Simulation summary

When orthorhombic CO4Ta [No. 65] is calculated with r²SCAN+rVV10, the lowest optical vibration is 53 cm⁻¹, the highest vibration at Γ, with the longitudinal shift is 1802 cm⁻¹, the total width of the hyperbolic ranges is 753 cm⁻¹ and the lowest polar vibration is 124 cm⁻¹.
When monoclinic BeBrN3 [No. 12] is calculated with r²SCAN+rVV10, the lowest optical vibration is 43 cm⁻¹, the highest vibration at Γ, with the longitudinal shift is 2416 cm⁻¹, the total width of the hyperbolic ranges is 393 cm⁻¹ and the lowest polar vibration is 294 cm⁻¹.